crystal & symmetry & theory & result \\
\hline
cubic germanium monosulfide & #225 & MS2 & unit-cell volume 155.7 Å³; number of atoms in the cell 8 \\
In2CS & R-3m & DFT-PBEsol & cell volume V (hexagonal axes, Z = 3) 199.5 Å³ \\
In₂PSb & #8 & r2SCAN+SOC & unit cell volume 481.7 Å³; number of atoms in the cell 16 \\
Ti7Cr & Cmmm & SevenNet-0 (machine-learned potential) & cell volume V (Z = 2) 262.3 Å³; volume per atom 16.40 Å³ \\
VTiF₆ & #225 & hybrid DFT (HSE06) & cell volume 482.9 Å³; number of atoms in the cell 32 \\
ErNbMo4 & F-43m & PET-OMat-S (machine-learned potential) & volume of the unit cell (Z = 4) 440.3 Å³; volume per atom 18.34 Å³ \\
PtAs₂ (platinum diarsenide) & #205 & PET-OMAD-S (machine-learned potential) & conventional cell volume 215.0 Å³; number of atoms in the cell 12; volume per atom 17.92 Å³ \\
LiNbF₆ (lithium hexafluoroniobate) & #148 & DFT (r2SCAN) & unit cell volume (hexagonal axes, Z = 3) 319.4 Å³; volume per atom 13.31 Å³ \\